Calculated properties

La4Sb3S [#13]
functional: r2SCAN+rVV10
La–S nearest-neighbor distance: 3.10 Å
La–Sb nearest-neighbor distance: 3.17 Å

Mg3Rh2Ga [Fd-3m]
functional: DFT (r2SCAN)
Rh–Ga nearest-neighbor distance: 2.57 Å
Mg–Rh nearest-neighbor distance: 2.72 Å

Cr3Pt12In [#123]
functional: DFT (r2SCAN)
Cr–Pt nearest-neighbor distance: 2.74 Å
Pt–Pt nearest-neighbor distance: 2.74 Å
Pt–In nearest-neighbor distance: 2.78 Å

KPaV2O8 [#164]
functional: DFT (r2SCAN)
V–O nearest-neighbor distance: 1.61 Å
Pa–O nearest-neighbor distance: 2.16 Å
K–O nearest-neighbor distance: 2.93 Å

Al2Te5 [#36]
functional: r2SCAN+rVV10
Al–Te nearest-neighbor distance: 2.57 Å
Te–Te nearest-neighbor distance: 3.01 Å

Ni2AlO4 [#227]
functional: DFT (r2SCAN)
Al–O nearest-neighbor distance: 1.80 Å
Ni–O nearest-neighbor distance: 2.00 Å

Sc2Pd3Ag3 [#194]
functional: DFT (r2SCAN)
Ag–Ag nearest-neighbor distance: 2.81 Å
Pd–Ag nearest-neighbor distance: 2.86 Å
Sc–Pd nearest-neighbor distance: 2.87 Å

KW6O14(PO4)2 [Pm]
functional: r2SCAN+U
P–O nearest-neighbor distance: 1.52 Å
W–O nearest-neighbor distance: 1.78 Å
K–O nearest-neighbor distance: 2.68 Å